DFT results

Sc12RuAl3 (space group P4/mmm) by r2SCAN → nearest neighbours (Sc–Ru) 2.93 Å, nearest neighbours (Sc–Sc) 2.93 Å, nearest neighbours (Sc–Al) 3.10 Å
hexagonal La3Ir2PtSn3 (space group #189) by r2SCAN → nearest neighbours (Pt–Sn) 2.84 Å, nearest neighbours (Ir–Sn) 2.88 Å, nearest neighbours (La–Ir) 3.10 Å
Ba5Tm8Zn4O21 (space group I4/m) by r2SCAN → nearest neighbours (Zn–O) 1.97 Å, nearest neighbours (Tm–O) 2.24 Å, nearest neighbours (Ba–O) 2.64 Å
orthorhombic CuScSnTe3 (space group #63) by r2SCAN+rVV10 → nearest neighbours (Cu–Te) 2.60 Å, nearest neighbours (Sc–Te) 2.93 Å, nearest neighbours (Sn–Te) 3.20 Å
cubic Sr2PdTiO6 (space group #225) by r2SCAN → nearest neighbours (Ti–O) 1.94 Å, nearest neighbours (Pd–O) 1.98 Å, nearest neighbours (Sr–O) 2.77 Å
rhombohedral Sr8Bi3AsI4 (space group #166) by r2SCAN+rVV10 → nearest neighbours (Sr–As) 3.14 Å, nearest neighbours (Sr–Bi) 3.25 Å, nearest neighbours (Sr–I) 3.54 Å
tetragonal Mg2Rh5InB2 (space group #127) by r2SCAN → nearest neighbours (Rh–B) 2.13 Å, nearest neighbours (Rh–In) 2.69 Å, nearest neighbours (Mg–B) 2.70 Å
gadolinium orthoaluminate perovskite by r2SCAN → nearest neighbours (Al–O) 1.90 Å, nearest neighbours (Gd–O) 2.30 Å
Rh2NiGa (space group P4/mmm) by r2SCAN → nearest neighbours (Rh–Ga) 2.56 Å, nearest neighbours (Rh–Ni) 2.56 Å
orthorhombic C4H8ClLiO2 (space group #19) by r2SCAN+rVV10 → nearest neighbours (H–C) 1.09 Å, nearest neighbours (C–O) 1.43 Å, nearest neighbours (Li–O) 1.94 Å, nearest neighbours (Li–Cl) 2.30 Å
rhombohedral Y4RhZn2Al (space group #166) by r2SCAN → nearest neighbours (Y–Rh) 2.91 Å, nearest neighbours (Y–Zn) 2.98 Å, nearest neighbours (Y–Al) 3.11 Å
trigonal KPbRhBr6 (space group #163) by r2SCAN+rVV10 → nearest neighbours (Rh–Br) 2.50 Å, nearest neighbours (Pb–Br) 3.03 Å, nearest neighbours (K–Br) 3.21 Å
tetragonal Sc2TiN3 (space group #139) by r2SCAN → nearest neighbours (Ti–N) 2.12 Å, nearest neighbours (Sc–N) 2.17 Å
hexagonal La2PdAl3 (space group #194) by r2SCAN → nearest neighbours (Pd–Al) 2.73 Å, nearest neighbours (La–La) 3.16 Å
CuCrZrS4 (space group Imma) by r2SCAN → nearest neighbours (Cu–S) 2.28 Å, nearest neighbours (Cr–S) 2.45 Å, nearest neighbours (Zr–S) 2.55 Å
monoclinic La2Pt5Ge (space group #8) by r2SCAN → nearest neighbours (Pt–Ge) 2.45 Å, nearest neighbours (La–Pt) 2.94 Å
tetragonal FrCmSe4 (space group #125) by r2SCAN+rVV10 → nearest neighbours (Se–Se) 2.40 Å, nearest neighbours (Cm–Se) 3.02 Å, nearest neighbours (Fr–Se) 3.76 Å
tetragonal plutonium oxide chloride (space group #129) by r2SCAN → nearest neighbours (Pu–O) 2.34 Å, nearest neighbours (Pu–Cl) 3.12 Å
rhombohedral CaSnSe2 (space group #166) by r2SCAN+rVV10 → nearest neighbours (Ca–Se) 2.96 Å, nearest neighbours (Sn–Se) 3.02 Å
trigonal gadolinium oxycyanamide (space group #164) by r2SCAN → nearest neighbours (C–N) 1.23 Å, nearest neighbours (Gd–O) 2.27 Å
monoclinic Cs2(OH)F (space group #11) by r2SCAN → nearest neighbours (O–H) 0.96 Å, nearest neighbours (Cs–O) 2.87 Å, nearest neighbours (Cs–F) 2.98 Å
Mg5Pd6Si (space group Cmmm) by r2SCAN → nearest neighbours (Pd–Si) 2.56 Å, nearest neighbours (Mg–Pd) 2.63 Å
tetragonal AgCuHgSnTe4 (space group #82) by r2SCAN+rVV10 → nearest neighbours (Cu–Te) 2.55 Å, nearest neighbours (Ag–Te) 2.76 Å, nearest neighbours (Sn–Te) 2.80 Å, nearest neighbours (Hg–Te) 2.84 Å
monoclinic Fe7Si2O12 (space group #15) by r2SCAN+U → nearest neighbours (Si–O) 1.65 Å, nearest neighbours (Fe–O) 1.88 Å
monoclinic Zr2Mo4Ga3C3 (space group #15) by r2SCAN → nearest neighbours (Mo–C) 2.08 Å, nearest neighbours (Zr–C) 2.31 Å, nearest neighbours (Ga–Ga) 2.74 Å
K2AcNpS4 (space group P2/m) by r2SCAN+rVV10 → nearest neighbours (Np–S) 2.85 Å, nearest neighbours (Ac–S) 2.97 Å, nearest neighbours (K–S) 3.19 Å
Ce4ZnSe3 (space group Pm-3m) by r2SCAN+rVV10 → nearest neighbours (Ce–Se) 3.01 Å, nearest neighbours (Ce–Zn) 3.01 Å
monoclinic Sr2Zn2Ga3 (space group #12) by r2SCAN → nearest neighbours (Ga–Ga) 2.54 Å, nearest neighbours (Zn–Ga) 2.54 Å, nearest neighbours (Sr–Ga) 3.26 Å
triclinic SrZnMn(PO4)2 (space group #2) by r2SCAN+U → nearest neighbours (P–O) 1.51 Å, nearest neighbours (Zn–O) 1.93 Å, nearest neighbours (Mn–O) 2.08 Å, nearest neighbours (Sr–O) 2.55 Å
monoclinic C12H12ClNO5 (space group #4) by r2SCAN+rVV10 → nearest neighbours (H–O) 0.98 Å, nearest neighbours (H–N) 1.03 Å, nearest neighbours (C–H) 1.08 Å, nearest neighbours (C–O) 1.21 Å, nearest neighbours (C–C) 1.39 Å, nearest neighbours (C–Cl) 1.74 Å
tetragonal CuBe2GaSe4 (space group #121) by r2SCAN → nearest neighbours (Be–Se) 2.26 Å, nearest neighbours (Cu–Se) 2.38 Å, nearest neighbours (Ga–Se) 2.41 Å
orthorhombic Fe3Rh4Pt (space group #51) by r2SCAN → nearest neighbours (Fe–Rh) 2.61 Å, nearest neighbours (Rh–Pt) 2.66 Å